Compound	Space group	Case	Functional	Remark	Result
BaSr3Sb2O	I4mm	-	r²SCAN+rVV10 and r²SCAN	-	largest longitudinal e 1.00 C/m²; largest longitudinal d 19.2 pC/N; largest shear d 19.7 pC/N; size of hydrostatic d 9.0 pC/N; largest longitudinal g 116 mV m/N; largest thickness coupling k2 9.7 %
amorphous Sc2O3	-	interstitial C, mean over sites	DFT-HSE06	this method missed its lab check; a learned potential made the glass	vertical level above valence band (charge -2 to -1) 2.34 eV; vertical level below conduction band (charge -2 to -1) 3.14 eV; vertical level above valence band (charge -3 to -2) 2.23 eV; vertical level below conduction band (charge -3 to -2) 3.26 eV; vertical level above valence band (charge -3 to -4) 4.95 eV; vertical level below conduction band (charge -3 to -4) 0.54 eV
Ca2IrZn	Amm2	-	DFT-r2SCAN	-	elastic constant (C11) 90.7 GPa; elastic constant (C12) 28.2 GPa; elastic constant (C13) 40.9 GPa; elastic constant (C22) 74.7 GPa; elastic constant (C23) 34.3 GPa; elastic constant (C33) 84.5 GPa
BaHBrCl	Pm	-	DFT-PBEsol	without LO-TO splitting	highest zone-center phonon frequency 4128 cm⁻¹
CuZnIn2	P63/mmc	-	r²SCAN+SOC	-	volume 19.8 Å³ per atom
InTiF6	P-1	-	r²SCAN+U	-	nearest neighbours (Ti–F) 1.96 Å; nearest neighbours (In–F) 2.07 Å
GaSi2	R-3m	-	DFT-r2SCAN	-	volume 20.8 Å³ per atom
RbKCdF4	I4mm	-	DFT-r2SCAN	-	energy above hull 20 meV/atom; cohesive energy 3.64 eV/atom; density 3.97 g/cm³